DFT results

zinc-blende ZnSe (space group F-43m), at 2 GPa | mBJ | hole conductivity effective mass (directional harmonic mean): 0.396 m_0; vs lab value: ZnSe (zincblende, F-43m) at ambient pressure: hole mass = 0.6 m_e (300 K)
Pb4SSeTe2 (space group Pmm2), +0.8% biaxial strain in the (010) plane | mBJ+SOC | hole conductivity effective mass (directional harmonic mean): 0.097 m_0
zincblende Si$_{0.5}$Ge$_{0.5}$, -1% isotropic strain within the (001) plane | GFN1-xTB (tight binding) (remark: doubtful: the gap is so narrow that the bands may be inverted) | hole conductivity effective mass (directional harmonic mean): 0.212 m_0
HfGe$_{5}$N$_{8}$ (space group No. 82) | LAK | hole conductivity effective mass (directional harmonic mean): 1.205 m_0
Li7TaO6 (space group R3), +1.5% biaxial strain in the (0001) plane, other dimensions held | r2SCAN | hole conductivity effective mass (directional harmonic mean): 1.224 m_0
wurtzite boron phosphide | PBE+D3(BJ) | hole conductivity effective mass (directional harmonic mean): 0.367 m_0
ordered W$_{0.5}$Mo$_{0.5}$SSe (space group No. 156), -2.4% isotropic strain within the (0001) plane | optB88-vdW (remark: doubtful: the gap is so narrow that the bands may be inverted) | hole conductivity effective mass (directional harmonic mean): 0.830 m_0
rosiaite-type lead metaantimonate, +2% isotropic strain within the (0001) plane | LDA | hole conductivity effective mass (directional harmonic mean): 0.699 m_0
GeSiO4 (space group I41md), +1% uniaxial strain along [110] | PBEsol | hole conductivity effective mass (directional harmonic mean): 1.257 m_0 | strain energy per atom: 0.527 meV atom⁻¹ | stress along the uniaxial loading direction (positive for tension): 2.267 GPa
Li8Se3S (space group Pm-3m) | PBEsol | hole conductivity effective mass (directional harmonic mean): 0.586 m_0 | shear modulus (VRH average): 28.38 GPa | polycrystalline Young's modulus (Hill): 67.70 GPa | highest Γ-point phonon frequency of the simulation cell: 477.8 cm-1 | enthalpy of mixing ΔH$_{mix}$ from the Fm$\bar{3}$m end members Li$_{2}$S and Li$_{2}$Se: 4.608 meV atom⁻¹ | Poisson's ratio (Hill): 0.193
B1 strontium oxide, +1% isotropic strain within the (111) plane | PBEsol+D3 | hole conductivity effective mass (directional harmonic mean): 0.797 m_0 | strain energy per atom: 1.966 meV atom⁻¹ | average in-plane stress (tensile positive): 1.876 GPa
Sn$_{3}$HfS$_{4}$Se$_{4}$, nanosheet | LDA | hole conductivity effective mass (directional harmonic mean): 0.411 m_0
boron nitride (BN) (space group No. 216), -1% isotropic strain within the (110) plane | GLLB-SC | hole conductivity effective mass (directional harmonic mean): 0.574 m_0
BaAuTeF (space group P4/nmm) | PBE | hole conductivity effective mass (directional harmonic mean): 0.393 m_0
hafnium nickel germanide HfNiGe (space group No. 216), -1.2% isotropic strain within the (001) plane | WC | hole conductivity effective mass (directional harmonic mean): 0.529 m_0 | strain energy per atom: 4.611 meV atom⁻¹ | average in-plane stress (tensile positive): -3.715 GPa
Al3P2Sb (space group I-4m2), -0.8% biaxial strain in the (001) plane | RPBE (remark: doubtful) | hole conductivity effective mass (directional harmonic mean): 0.377 m_0
NaNCO (space group No. 160), -0.75% isotropic strain within the (0001) plane | mBJ | hole conductivity effective mass (directional harmonic mean): 3.081 m_0
ordered AlAs$_{0.5}$Sb$_{0.5}$ (space group No. 216), -1% isotropic strain within the (001) plane | PBEsol | hole conductivity effective mass (directional harmonic mean): 0.189 m_0 | strain energy per atom: 1.549 meV atom⁻¹ | average in-plane stress (tensile positive): -0.938 GPa
rocksalt calcium sulfide (space group No. 225), -1.5% isotropic strain within the (001) plane | GLLB-SC | hole conductivity effective mass (directional harmonic mean): 0.580 m_0
potassium tantalate (KTaO$_{3}$) (space group No. 221), -3.6% isotropic strain within the (001) plane | RPBE (remark: doubtful) | hole conductivity effective mass (directional harmonic mean): 1.454 m_0
MgSiS$_{3}$ (space group No. 9) | PBE | hole conductivity effective mass (directional harmonic mean): 1.929 m_0
AuCuHgI4 (space group P222), on the lattice of AgCuHgI4 | PBE | hole conductivity effective mass (directional harmonic mean): 0.427 m_0
zinc oxide (ZnO), +3.6% isotropic strain within the (0001) plane | LDA | hole conductivity effective mass (directional harmonic mean): 0.417 m_0 | strain energy per atom: 19.77 meV atom⁻¹ | average in-plane stress (tensile positive): 7.592 GPa; vs lab value: unstrained ZnO (wurtzite, P63mc): hole mass = 0.59 m_e